## vanadium dioxide [P42nm], u: 6.1, double counting: following, bands: r2scan, kelvin: 600
r2SCAN+DMFT at 600 K with U = 6.1 eV results
remark: with mostly assumed scattering
electronic thermal conductivity κ_e in the paramagnetic state at 600 K from DMFT: 7.4 W m-1 K-1